Simulation summary

When Zr2AlB6 (R-3m, #166) is calculated with DFT (PBEsol), the density of electronic states g(E) within roughly 0.4 eV on either side of the Fermi level is 0.164 states/eV per atom, the G_Hill is 193.2 GPa, the Young's modulus (Voigt–Reuss–Hill average) is 452.6 GPa, the maximum phonon frequency at Γ (simulation cell) is 879.3 cm⁻¹, the ZrB2–AlB2 mixing energy (P6/mmm endmembers as reference) is 56.59 meV per atom and the Voigt-Reuss-Hill Poisson ratio ν_VRH is 0.171. We ran DFT (r2SCAN) on Sc4Cu2ZnAl (R-3m, #166) and found that its mean atomic volume is 18.1 Å3/atom. We ran DFT (r2SCAN) on Y2Ni6SiB (R-3m, #166) and found that its small-sphere absorption in water over the 400–700 nm range is 22 μm²/μm³ and its small-sphere absorption in water over the 700–1350 nm range is 4.4 μm²/μm³. When K2BeF4 (Pnma, #62) is calculated with DFT (r2SCAN), the Pugh ratio (K/G) is 1.90, the longitudinal wave velocity is 4.75 km/s, the shear sound velocity is 2.64 km/s, the average elastic wave velocity vm is 2.94 km/s, the θ_Debye is 360 K and the minimum lattice thermal conductivity κ_min is 0.95 W/m-K. We ran DFT (r2SCAN) on ordered Hf0.5Zr0.5Al (P4/mmm, #123) and found that its electric field gradient Vzz at Hf is 10.7 ×10²¹ V/m², its EFG asymmetry parameter η at the Hf site is 0.00, its Hf quadrupolar coupling constant CQ (absolute value) is 875 MHz, its highest Hf NQR frequency is 187 MHz, its electric field gradient Vzz at Zr is 3.07 ×10²¹ V/m² and its EFG asymmetry parameter η at the Zr site is 0.00. We ran DFT (r2SCAN) on HfTiRh (P4/mmm, #123) and found that its mean Bader basin volume V_Bader of Hf is 17.4 Å3, its mean Bader basin volume V_Bader of Ti is 11.8 Å3 and its mean Bader basin volume V_Bader of Rh is 21.6 Å3. We ran r²SCAN+rVV10 on Cr7Sn (Pm-3) and found that its E_form is 0.45 eV atom⁻¹. When Ba3Mn2HfO9 (P63/mmc, #194) is calculated with r²SCAN+U, the vibrational free energy F_vib at T = 50 K is 60 meV per atom, the vibrational free energy F_vib at T = 100 K is 58 meV per atom, the vibrational free energy F_vib at T = 200 K is 48 meV per atom, the vibrational free energy F_vib at T = 298 K is 29 meV per atom, the vibrational free energy F_vib at T = 600 K is -64 meV per atom and the vibrational free energy F_vib at T = 1000 K is -245 meV per atom.